Simulation summary

1. YLiFr2Br6 [Fm-3m, cubic]: r2SCAN+rVV10 shifted to the HSE06 gap refractive index at long wavelengths 1.82, electronic permittivity 3.33, refractive index at 589 nm 1.86, Abbe number 33, onset of direct absorption at 1 per μm 5.46 eV, calculated onset above band gap 0.15 eV
2. Mn5HgCl12 [C2/m, monoclinic]: r2SCAN+U+rVV10 shifted to the HSE06 gap refractive index at long wavelengths 1.85, electronic permittivity 3.44, refractive index at 589 nm 1.89, birefringence at long wavelengths 0.053, birefringence at 589 nm 0.058, Abbe number 34
3. C10H10O2S2 [P21]: r2SCAN+rVV10 shifted to the HSE06 gap refractive index at long wavelengths 1.84, electronic permittivity 3.40, refractive index at 589 nm 1.90, birefringence at long wavelengths 0.139, birefringence at 589 nm 0.153, Abbe number 19
4. CsGeF5 [Imma, orthorhombic]: r2SCAN shifted to the HSE06 gap refractive index at long wavelengths 1.42, electronic permittivity 2.01, refractive index at 589 nm 1.43, birefringence at long wavelengths 0.005, birefringence at 589 nm 0.005, Abbe number 95
5. Bi2O6C4 [C2/m, monoclinic]: r2SCAN+rVV10 shifted to the HSE06 gap refractive index at long wavelengths 2.09, electronic permittivity 4.37, refractive index at 589 nm 2.17, birefringence at long wavelengths 0.344, birefringence at 589 nm 0.390, Abbe number 19
6. TiCs2S3 [Cmcm, orthorhombic]: r2SCAN+rVV10 shifted to the HSE06 gap refractive index at long wavelengths 2.23, electronic permittivity 4.97, refractive index at 589 nm 2.56, birefringence at long wavelengths 0.250, birefringence at 589 nm 0.782, onset of direct absorption at 1 per μm 2.23 eV
7. Ag2CeBr8 [C2/m, monoclinic]: r2SCAN+rVV10 shifted to the HSE06 gap refractive index at long wavelengths 2.10, electronic permittivity 4.40, refractive index at 589 nm 2.41, birefringence at long wavelengths 0.366, birefringence at 589 nm 0.628, onset of direct absorption at 1 per μm 2.18 eV
8. Au2RbCsSe2 [Amm2, orthorhombic]: r2SCAN+rVV10 shifted to the HSE06 gap refractive index at long wavelengths 2.21, electronic permittivity 4.87, refractive index at 589 nm 2.34, birefringence at long wavelengths 0.378, birefringence at 589 nm 0.459, Abbe number 12